First-principles data

[r2SCAN+D3(BJ)] Cs3H2F [Immm, orthorhombic]: lowest optical-branch frequency at the BZ center (negative for an imaginary mode) = 40.58 1/cm, orientationally averaged electronic relative permittivity εr,∞ = 2.715, directionally averaged long-wavelength refractive index = 1.648